DFT results

Compound, Space group, Case, Functional, Theoretical band gap [eV]
C14H11NO, "P21, no. 4", -, HSE06, 3.6
BaIn4Sn2, P42/mnm, -, r²SCAN, 0.0
Ta5Os, "P4/mmm, no. 123", -, r2SCAN-L, 0.0
cupric molybdate, "P21/c, no. 14", -, r2SCAN+U, 2.2
ordered Ga0.75Al0.25Te0.25Se0.75, "P3m1, no. 156", 4 GPa, HSE06+D3, 1.1
Ba2Cu2FeO6, "R-3m, no. 166", -, HSE06, 0.0
W(BO3)2, C2/m, -, r2SCAN+rVV10, 1.9
Mg8(TeO4)(SO4)7, "Cmm2, no. 35", -, r2SCAN0, 6.8
Yb2SI2, "R-3m, no. 166", -, HSE06, 1.8
AcOBr, P4/nmm, "(100) surface, 4.3 Å film", HSE12, 5.7
NbNiCuAl, "F-43m, no. 216", -, HSE06, 0.0
W15Te6Se10S14, "P-6, no. 174", -, HSE06+D3, 1.0
Ga4NAs2Sb, I-42m, at 1 GPa, B1WC, 1.3
LiAgAuTaTe4, "P222, no. 16", -, r²SCAN, 1.1
ordered Ba0.25Sr0.5Ca0.25O, "Cmmm, no. 65", -0.8% (001) biaxial strain, LDA, 2.5
Sc2CO, Pmmn, -, HSE06, 0.3